First-principles data

At the DFT (PBEsol) level, Zr4MoCN4 (Imm2) shows a volume of the conventional unit cell of 231.3 Å³ and a number of formula units Z of 2. At the r²SCAN+rVV10 level, CoSn3F3 (Im-3) shows a volume of the conventional unit cell (56 atoms) of 936.3 Å³ and a volume per atom of 16.72 Å³. At the DFT (PBE) level, SmIrAl4Si2 (P4/mmm) shows a volume of the conventional unit cell of 144.8 Å³, a number of formula units Z of 1 and a volume per atom of 18.10 Å³. At the r2SCAN meta-GGA level, Ni2In-type FeNiGe (remark: not the ground state) shows a volume of the conventional unit cell (6 atoms) of 72.72 Å³. According to PET-MAD-S 1.6+D3(BJ) (machine-learned potential), InGaO3 (R3c) has a volume of the conventional unit cell (hexagonal axes, 30 atoms) of 326.7 Å³. According to r2SCAN meta-GGA, FeSi22O44(PO4) (P1) has a volume of the conventional unit cell of 910.8 Å³ and a number of atoms in the cell of 72. According to DFT (PBE), Mo2Ir (Fm-3m) has a volume of the conventional unit cell of 218.8 Å³, a number of formula units Z of 4 and a volume per atom of 18.23 Å³. According to r²SCAN+rVV10, Sn4SeSTe2 (P4/mmm) has a volume of the conventional unit cell (8 atoms) of 230.4 Å³ and a volume per atom of 28.80 Å³. At the SevenNet-0 (machine-learned potential) level, Ba2ZrSnO6 (Fm-3m) shows a volume of the conventional unit cell (Z = 4) of 600.4 Å³. According to DFT-LDA, TaIrRhIn (I-4m2) has a volume of the conventional unit cell of 124.8 Å³, a number of atoms in the cell of 8 and a volume per atom of 15.60 Å³. According to MACE-MPA-0 (machine-learned potential), Zr6ScGa2C3 (C2/m) has a volume of the conventional unit cell (24 atoms) of 421.5 Å³. At the r2SCAN meta-GGA level, SrLaRu2Ge2 (P4mm) shows a volume of the conventional unit cell (6 atoms) of 136.6 Å³. At the PET-OMat-S+D3(BJ) (machine-learned potential) level, Ga4TeSeS2 (P3m1) shows a volume of the conventional unit cell of 385.9 Å³ and a number of atoms in the cell of 16. According to r2SCAN meta-GGA, KAlSe2 (C2/c) has a volume of the conventional unit cell of 482.4 Å³ and a number of formula units Z of 4. According to r2SCAN meta-GGA, Mg3Fe8Al (P3m1) has a volume of the conventional unit cell of 168.5 Å³ and a number of formula units Z of 1. According to r2SCAN meta-GGA, LuB12 (Fm-3m) has a volume of the conventional unit cell of 412.4 Å³ and a number of formula units Z of 4. At the r2SCAN meta-GGA level, ErTl (Pm-3m) shows a volume of the conventional unit cell (2 atoms) of 52.18 Å³ and a volume per atom of 26.09 Å³. According to r2SCAN meta-GGA, NaLaS2 (R-3m) has a volume of the conventional unit cell (hexagonal axes) of 306.7 Å³, a number of formula units Z of 3 and a volume per atom of 25.56 Å³. At the r2SCAN meta-GGA level, SrMg2In2 (I4/mmm) shows a volume of the conventional unit cell of 281.2 Å³ and a number of atoms in the cell of 10. According to r2SCAN meta-GGA, BeP2N4 (R-3) has a volume of the conventional unit cell (hexagonal axes) of 1167 Å³, a number of formula units Z of 18 and a volume per atom of 9.260 Å³. According to r²SCAN+rVV10, Ti2Ag2Cu2InAl (P-4m2) has a volume of the conventional unit cell of 124.4 Å³ and a number of atoms in the cell of 8. At the r²SCAN+rVV10 level, Sr2Au2SbP (P-6m2) shows a volume of the conventional unit cell of 152.2 Å³, a number of formula units Z of 1 and a volume per atom of 25.37 Å³. At the r2SCAN meta-GGA level, Pd5PtAs (P4/mmm) shows a volume of the conventional unit cell of 109.5 Å³ and a number of atoms in the cell of 7. At the r2SCAN meta-GGA level, Ba4Tc3O10 (I4/mmm) shows a volume of the conventional unit cell of 480.4 Å³ and a number of atoms in the cell of 34. According to PET-OMat-S (machine-learned potential), CuNiP (F-43m) has a volume of the conventional unit cell (12 atoms) of 153.4 Å³. At the PET-OMAD-S (machine-learned potential) level, CuAu-I GaAlAs2 shows a volume of the conventional unit cell of 91.35 Å³, a number of formula units Z of 1 and a volume per atom of 22.84 Å³. According to r2SCAN meta-GGA, MgTi3C2N2 (R-3m) has a volume of the conventional unit cell (hexagonal axes) of 239.3 Å³ and a number of formula units Z of 3. At the CHGNet 0.3.0+D3(BJ) (machine-learned potential) level, InS (indium monosulfide) (C2/m) (remark: doubtful: it relaxed to a cell whose proportions differ from the given one's by over 8%) shows a volume of the conventional unit cell of 185.1 Å³ and a number of atoms in the cell of 8. At the DFT (PBEsol) level, Ni (nickel) shows a volume of the conventional unit cell of 41.62 Å³, a number of atoms in the cell of 4 and a volume per atom of 10.41 Å³. According to DFT (PBEsol), ZrSn2PtSe8 (C2/m) has a volume of the conventional unit cell of 605.1 Å³, a number of atoms in the cell of 24 and a volume per atom of 25.21 Å³. At the MACE-MPA-0 (machine-learned potential) level, Ga2InAlP4 (P3m1) shows a volume of the conventional unit cell of 178.5 Å³ and a number of atoms in the cell of 8. At the r2SCAN meta-GGA level, K2B12H12 (potassium closo-dodecaborate) (Fm-3) shows a volume of the conventional unit cell (Z = 4) of 1174 Å³.